Simulation summary

CoAl3 (P6_3/mmc, No. 194), (0001)-oriented surface, 11.2 Å thick by r2SCAN → work function 3.67 eV
YIn(AsO4)2 (I-4m2, No. 119) by r2SCAN → strongest Raman line 902 cm-1, strongest Raman line percent of area 33, strongest Raman line efficiency 140 ×10⁻⁹ per cm per sr, total Raman efficiency 440 ×10⁻⁹ per cm per sr, mean electronic permittivity 3.54
Sc4AlN2S (P-6m2) by r2SCAN → elastic constant (C11) 249 GPa, elastic constant (C12) 65.9 GPa, elastic constant (C13) 64.9 GPa, elastic constant (C33) 251 GPa, elastic constant (C44) 94.3 GPa
ZnAl2SnN4 (I-4) by r2SCAN → lowest optical phonon at the zone centre (negative if imaginary) 173.6 cm⁻¹, mean lattice thermal conductivity at 300 K 51.68 W/(m K), lattice thermal conductivity across the c axis at 300 K 51.69 W/(m K), mean lattice thermal conductivity at 300 K with a single isotope of each element 55.57 W/(m K)
In2GaAsSb2 (P-4m2, No. 115), pressure: 6 GPa by PET-MAD-S 1.6 (machine-learned potential) → lowest optical phonon at the zone centre (negative if imaginary) 27.59 cm⁻¹
LuGaF6 (R-3) by SevenNet-l3i5 (machine-learned potential) → bulk modulus 19 GPa
TlInCl2 (P2_13, No. 198), (110)-oriented surface by r2SCAN+rVV10 → surface energy 0.25 J/m²
In4B3Sb3As4 (R3m) by r2SCAN → volume 23.7 Å³ per atom